Calculated properties

V₂CrB₆ (space group P6/mmm), (101̄0) surface, t_film = 13.3 Å by PBEsol+DMFT => electronic heat capacity coefficient γ 17.226 mJ/(mol K²)
Ti3PtCo2 (space group P4/mmm) by PBEsol+DMFT => electronic heat capacity coefficient γ 28.428 mJ/(mol K²)
NbRuCo4 (space group F-43m), +1.5% biaxial strain in the (111) plane by PBEsol+DMFT => electronic heat capacity coefficient γ 76.32 mJ/(mol K²)
Zr3VN4 (space group Pmm2), on the lattice of Zr3TiN4 by PBEsol+DMFT => electronic heat capacity coefficient γ 14.424 mJ/(mol K²)